## MgTi<sub>2</sub>H<sub>7</sub> (Immm, no. 71)
r2SCAN results
total magnetic moment per atom: 0.00 Bohr magnetons per atom